First-principles data

Formula	Theory	Unit cell volume [Å³]	Number of atoms in the cell
A-type cerous oxide	PET-OMat-S (machine-learned potential)	77.23	5